Simulation summary

1. Sc3Cu2In [P4/mmm]: r²SCAN resistivity times mean free path along worst axis 13.6 ×10⁻¹⁶ Ω m²
2. La₂Mg₃Ga₂ [C2/m, monoclinic]: r²SCAN resistivity times mean free path along worst axis 32.4 ×10⁻¹⁶ Ω m²
3. Mn₆CoRh [P4/mmm, tetragonal]: r²SCAN resistivity times mean free path along worst axis 18.5 ×10⁻¹⁶ Ω m², spin polarisation of current -39 %
4. Cu₃SnSe₃S [Cm, monoclinic]: r²SCAN resistivity times mean free path along worst axis 23.8 ×10⁻¹⁶ Ω m²
5. InZrSeS [R3m, rhombohedral]: r²SCAN resistivity times mean free path along worst axis 73.3 ×10⁻¹⁶ Ω m²
6. Ca2Ni4Ge3P [P4mm]: r²SCAN resistivity times mean free path along worst axis 14.5 ×10⁻¹⁶ Ω m²
7. V2Te [P4/nmm]: r²SCAN+rVV10 resistivity times mean free path along worst axis 255 ×10⁻¹⁶ Ω m²
8. Rh₈Pt₂Al [C2/m, monoclinic]: r²SCAN resistivity times mean free path along worst axis 12.9 ×10⁻¹⁶ Ω m²
9. AgMnS2 [C2/m]: r²SCAN resistivity times mean free path along worst axis 95.8 ×10⁻¹⁶ Ω m²
10. Sc2Co2Ni15 [R-3m]: r²SCAN resistivity times mean free path along worst axis 14.8 ×10⁻¹⁶ Ω m², spin polarisation of current 59 %
11. Zr₉Cu₂P₄ [P4/mbm, tetragonal]: r²SCAN resistivity times mean free path along worst axis 29.9 ×10⁻¹⁶ Ω m²
12. LaNiPdGa [R3m]: r²SCAN resistivity times mean free path along worst axis 20.9 ×10⁻¹⁶ Ω m²
13. MgPt₆In [P4/mmm, tetragonal]: r²SCAN resistivity times mean free path along worst axis 9.28 ×10⁻¹⁶ Ω m²
14. Y₈CuSe₄S₃ [R3̄m, rhombohedral]: r²SCAN resistivity times mean free path along worst axis 26.4 ×10⁻¹⁶ Ω m²
15. LaSc₂Pd₉ [P4/mmm, tetragonal]: r²SCAN resistivity times mean free path along worst axis 22.9 ×10⁻¹⁶ Ω m²
16. Zn2Sb [C2/m]: r²SCAN resistivity times mean free path along worst axis 23.2 ×10⁻¹⁶ Ω m²
17. LaY₂Sb₃ [Immm, orthorhombic]: r²SCAN+rVV10 resistivity times mean free path along worst axis 97.5 ×10⁻¹⁶ Ω m²
18. VNi15Cu4 [P4/mmm]: r²SCAN resistivity times mean free path along worst axis 21.9 ×10⁻¹⁶ Ω m², spin polarisation of current 28 %
19. YPdSi [Pmmn]: r²SCAN resistivity times mean free path along worst axis 42.4 ×10⁻¹⁶ Ω m²
20. CaY2Al [P4/mmm]: r²SCAN resistivity times mean free path along worst axis 22.7 ×10⁻¹⁶ Ω m², spin polarisation of current 24 %
21. Ti2IrB2 [P4/mbm]: r²SCAN resistivity times mean free path along worst axis 21.7 ×10⁻¹⁶ Ω m²
22. Ti₃Pd₁₂Ag [P4/mmm, tetragonal]: r²SCAN resistivity times mean free path along worst axis 30.2 ×10⁻¹⁶ Ω m²
23. Ba₃Ag₂Ga₂ [C2/m, monoclinic]: r²SCAN resistivity times mean free path along worst axis 37.5 ×10⁻¹⁶ Ω m²
24. Y₈P₄S₃ [C2/m, monoclinic]: r²SCAN resistivity times mean free path along worst axis 28.1 ×10⁻¹⁶ Ω m²
25. Au₁₀In₃ [P6₃/m, hexagonal]: r²SCAN resistivity times mean free path along worst axis 14.8 ×10⁻¹⁶ Ω m²
26. Ti3ZnGa2 [P4/mmm]: r²SCAN resistivity times mean free path along worst axis 37.7 ×10⁻¹⁶ Ω m²
27. Sc₄IrAl₃ [Pmmm, orthorhombic]: r²SCAN resistivity times mean free path along worst axis 55.6 ×10⁻¹⁶ Ω m²
28. Pd₁₂Cu₆Te [R3̄, rhombohedral]: r²SCAN resistivity times mean free path along worst axis 16.9 ×10⁻¹⁶ Ω m²
29. V₃Ir₃Pt₂ [Immm, orthorhombic]: r²SCAN resistivity times mean free path along worst axis 22.5 ×10⁻¹⁶ Ω m²
30. Mg₁₄GaSb [P6̄m2, hexagonal]: r²SCAN resistivity times mean free path along worst axis 19.6 ×10⁻¹⁶ Ω m²
31. SrMgRhZn [R3m]: r²SCAN resistivity times mean free path along worst axis 32.0 ×10⁻¹⁶ Ω m²
32. YSc₂AgN [P4/mmm, tetragonal]: r²SCAN resistivity times mean free path along worst axis 33.8 ×10⁻¹⁶ Ω m², spin polarisation of current -59 %